99Ru Mössbauer spectroscopy of Hf₂RuAu₆ (C2/m) was studied in r²SCAN, where its isomeric shift of ruthenium referred to Ru metal equals -0.42 mm/s, its eQV_zz(Ru) equals -0.68 mm/s, its zz component of the Ru electric-field-gradient tensor in its principal axis system equals -8.75 ×10²¹ V/m² and its quadrupole asymmetry parameter for ruthenium equals 0.70.
Within r²SCAN, 99Ru Mössbauer spectroscopy of La₂Co₃RuP₄ (P4̄m2) is found to have an isomeric shift of ruthenium referred to Ru metal of -0.38 mm/s, an eQV_zz(Ru) of -0.15 mm/s, a zz component of the Ru electric-field-gradient tensor in its principal axis system of -1.96 ×10²¹ V/m² and a quadrupole asymmetry parameter for ruthenium of 0.00.